At the HSE06 level, corundum-type Mg4Nb2O9 shows a volume of the conventional unit cell (Z = 2) of 320.9 Å³.